Computed values

Q: What does PET-OMat-S (machine-learned potential) give for La2ZnNiSb2 (lanthanum zinc nickel antimonide) [P-6m2, #187] (remark: without LO-TO splitting)?
A: The highest-frequency Γ mode without LO–TO splitting is 225 1/cm.